Computed values

[r2SCAN+rVV10] La6BiAs2P3 (space group C2/m): elastic constant (C46) = -8.9 GPa